Calculated properties

At the r2SCAN + spin-orbit coupling level, Hg2ZnS3 (P3m1, no. 156) (remark: The undoped crystal's own electrons and holes change the coefficient by 10 μV/K or more up to 10¹⁹ per cm³ at 600 K and up to 10¹⁹ at 900 K, and the second set's often at heavier doping and lower temperature too. Those values, of which some even have their sign reversed, hang on the gap, and on giving electrons and holes the same relaxation time. r2SCAN usually makes a gap too narrow. HSE06 gives these bands a gap of 0.97 eV) shows an undoped Seebeck coefficient at room temperature of -467 μV K⁻¹, an undoped Seebeck coefficient at 600 K of -229 μV K⁻¹ and an undoped Seebeck coefficient at 900 K of -159 μV K⁻¹. According to G₀W₀@r2SCAN (with r2SCAN's spin-orbit coupling added), ordered Hg0.25Cd0.75Te (P-43m, no. 215) has a calculated spin-orbit-corrected G0W0 minimum direct gap of 0.97 eV and a calculated energy of the minimum direct gap above E_g in G₀W₀ with SO coupling of 0.00 eV. At the MACE-MPA-0 (machine-learned potential) level, Y4O2IBr3 (Cm, no. 8) (remark: doubtful: it includes the strain energy of another functional's geometry) shows an energy relative to the composition-weighted average of Y2OBr2 and Y2OI2 in their C2/m forms of 3.136 meV/atom. At the DFT (r2SCAN) level, a neutral Al vacancy in Sr2Al6O11 (Pnnm) (site 8h at 0.01 0.43 0.32, Al-rich) shows an unrelaxed defect formation energy of 13.42 eV and a total magnetic moment change ΔM of 1 μB. At the r2SCAN+rVV10 level, CsI4 (P21/c, no. 14) shows a 44 component of the elastic stiffness tensor in Voigt notation of 4.1 GPa, a 55 component of the elastic stiffness tensor in Voigt notation of 4.5 GPa, a 66 component of the elastic stiffness tensor in Voigt notation of 12.4 GPa, a 15 component of the elastic stiffness tensor in Voigt notation of -2.4 GPa, a 25 component of the elastic stiffness tensor in Voigt notation of -3.4 GPa and a 35 component of the elastic stiffness tensor in Voigt notation of 2.4 GPa. According to DFT (r2SCAN), an O interstitial (O_i) in non-crystalline ZnSnO3 (site-averaged, electron reservoir at the VBM and atomic reservoir of O2 molecules) (remark: the same calculation in HSE06 failed its lab check; a learned potential made the glass) has a formation energy E^f[X^q] at q = +1 of 0.76 eV, a formation energy E^f[X^q] at q = 0 of 0.96 eV, a formation energy E^f[X^q] at q = -1 of 2.09 eV and a formation energy E^f[X^q] at q = -2 of 2.79 eV. At the r2SCAN+rVV10 level, Sr4AsS2Cl (I4/mmm, no. 139) shows a calculated smallest valence-to-conduction band separation at the same k-point of 1.43 eV. According to DFT (r2SCAN), LiCaAs (Pnma, no. 62) (calculated at 600 K) has a third- to second-order force ratio F_3/F_2 in percent at classical thermal displacements of 25, a % of heat-carrying phonon scattering from 4ph processes of 18 and a percentage of lattice thermal conductivity from wave-like tunnelling of 9. According to r2SCAN with HSE06 band edges, a N substitutional on O (N_O) in BaSr2O3 (P-3m1, no. 164) (Wyckoff position 2d (1/3, 2/3, 0.82)) (remark: further charges may be stable) has a (0/-) CTL above the VBM of 2.53 eV and a (0/-) CTL below the CBM of 1.63 eV. At the HSE06 + spin-orbit coupling level, hole-type charge carriers in Li2SnSe3 (Cc, no. 9) shows a (S²σ/τ)_max at room temperature subject to abs(S) ≥ 100 μV/K of 4.7 ×10¹⁰ W/(m K² s). At the DFT (r2SCAN) level, Li4Cd2Sn (R-3m, no. 166) shows a L* (CIELAB colour) of 71, a color coordinate a* of 15, a color parameter b* of 2 and a C* value in CIELAB color space of 16. At the r2SCAN+D3(BJ) level, the (11-20) CsRbHCl surface (R3m, no. 160) (9.1-Å-thick slab) shows a CBM depth below vacuum of 0.47 eV. At the DFT (r2SCAN) level, Nb3V2B6 (Cmmm, no. 65) (remark: metallic, and in good metals electrons carry most of the heat) shows a Pugh ratio (K/G) of 1.28, a longitudinal speed of sound of 9.23 km s⁻¹, a transverse wave speed c_T of 5.71 km s⁻¹, a Debye-averaged speed of sound of 6.30 km s⁻¹, a T_Debye of 871 K and a minimum lattice contribution to the thermal conductivity of 2.5 W/m-K. According to r2SCAN+rVV10, PbCl3 (Pmmn) has an Im ε_inter at ħω = 0.5 eV of 0.00, an Im ε_inter at ħω = 0.75 eV of 0.00, an Im ε_inter at ħω = 1 eV of 0.00, an Im ε_inter at ħω = 1.25 eV of 0.02, an Im ε_inter at ħω = 1.5 eV of 0.08 and an Im ε_inter at ħω = 2 eV of 0.19. According to r2SCAN+rVV10, non-crystalline Sn23.1Ga9.7Zn3.2O64 (remark: a learned potential made the glass) has a glass-limit thermal conductivity at room temperature from Cahill's formula of 1.0 W/m-K, a Cahill minimum lattice thermal conductivity κ_min at high temperature of 1.1 W/m-K, a longitudinal sound velocity of 5.37 km s⁻¹ and a transverse sound speed c_T of 2.81 km s⁻¹. At the DFT (r2SCAN) level, HfH2S (R3m, no. 160) shows a 11 component of the elastic stiffness tensor in Voigt notation of 269 GPa, a 12 component of the elastic stiffness tensor in Voigt notation of 79.9 GPa, a 13 component of the elastic stiffness tensor in Voigt notation of 45.3 GPa, a 33 component of the elastic stiffness tensor in Voigt notation of 275 GPa, a 44 component of the elastic stiffness tensor in Voigt notation of 68.1 GPa and a 14 component of the elastic stiffness tensor in Voigt notation of 13.2 GPa. At the DFT (r2SCAN) level, RhSe2 (Pnma) shows a mean Bader charge on rhodium atoms of 0.30 e and a mean Bader charge on selenium atoms of -0.15 e. According to DFT (r2SCAN), Ru8Si (I4/mmm) (+2.4% uniaxial strain along [110]) has a V/N of 13.6 Å^3/atom. According to DFT (r2SCAN), NaHoGeO4 (Pnma) (at 600 K) has a lattice component of thermal conductivity (κ_l) of 2.4 W/m-K, a lattice thermal conductivity κ_pure of isotopically pure material of 2.4 W/m-K, a lattice thermal conductivity at a grain size of 100 nm of 2.0 W/m-K, a phonon thermal diffusivity of 0.86 mm²/s, a constant-volume volumetric heat capacity ρc_v of 2.81 MJ/(m³ K) and a heat-capacity-weighted anharmonic linewidth-to-frequency ratio in percent of 4.7. At the DFT (r2SCAN) level, TiV6Ga (Amm2, no. 38) shows a Ti-site V_zz of 2.32 ×10²¹ V/m², a η_Q(Ti) of 0.67, a magnitude of e²qQ/h at the Ti site of 13.8 MHz, a frequency of the uppermost Ti NQR line of 2.83 MHz, a Ga-site V_zz of -2.65 ×10²¹ V/m² and a η_Q(Ga) of 0.08. According to r2SCAN+rVV10, NiMnTeS (R3m, no. 160) has a compression modulus of 37 GPa. At the hybrid DFT (HSE06) level, Sc3In2AgSe8 (R3m, no. 160) shows a minimum optical phonon frequency ω_min at the Γ point (imaginary modes negative) of 46.14 1/cm. According to DFT (PBEsol), InGa2Al2As5 (I-4m2, no. 119) has a compression modulus of 67 GPa. At the DFT (r2SCAN) level, YbMgF4 (C2/c, no. 15) shows a V/N of 12.7 Å^3/atom. At the G₀W₀@r2SCAN (with r2SCAN's spin-orbit coupling added) level, TlBa2NbO6 (R-3m, no. 166) shows a calculated spin-orbit-corrected G0W0 minimum direct gap of 4.26 eV and a calculated energy of the minimum direct gap above E_g in G₀W₀ with SO coupling of 0.06 eV. At the DFT (r2SCAN) level, SrEuZn2O2S2 (P3m1, no. 156) shows a V/N of 18.9 Å^3/atom. According to r2SCAN+rVV10 with HSE06 band edges, Li on Hg's site in Hg4BeSe5 (I-4) (in the growth that favours it most) has an energy of defect formation with the Fermi level at the gap centre of 0.26 eV. At the r2SCAN + spin-orbit coupling level, K5Se3 (I4/m, no. 87) shows a magnitude of the valence-band spin splitting of 0.00 meV, a valence-band spin-splitting coefficient α of 0.00 eV Å, a SOC-induced conduction-band spin splitting of 0.00 meV and a spin-splitting coefficient α_CB of 0.00 eV Å. At the HISS+SOC level, the (001) Sr2Pb surface (Pnma, no. 62) (20.2-Å-thick slab) (remark: doubtful: the k-points may have missed a band edge, or a crossing of bands) shows a surface ionisation energy of 2.63 eV. According to hybrid DFT (HSE06), KMgZnBO3Br2 (R3, no. 146) has a unit-cell parameter a of 4.973 Å, a c of 29.14 Å, a density of 2.773 g/cm³ and an average nearest-neighbour interatomic distance of 1.961 Å. According to r2SCAN+rVV10, UHf2S6 (C2/m, no. 12) has a heat of formation of -1.74 eV/atom. According to SevenNet-0+D3(BJ) (machine-learned potential), YTeH (P-6m2) (-3.6% uniaxial strain along [0001]) has an energy difference ΔE with respect to the unstrained lattice of 9.629 meV/atom and a uniaxial stress (+ tensile, − compressive) of -4.517 GPa.